Simulation summary

r2SCAN+rVV10 predicts that SrUO$_{2}$(TeO$_{3}$)$_{2}$ (space group #12) has a conventional cell volume (Z = 2) of 383.8 Å³.

optB88-vdW gives BaLa$_{2}$In$_{2}$S$_{7}$ (space group #55) a volume of the conventional unit cell of 594.0 Å³ and a number of atoms in the cell of 24.